Simulation summary

With r²SCAN+SOC, we obtain for Rb<sub>3</sub>Mo<sub>2</sub>Br<sub>9</sub> (P6<sub>3</sub>/mmc) a magnetic anisotropy constant of -0.036 MJ/m³ and a magnetic anisotropy energy of -0.050 meV per magnetic atom.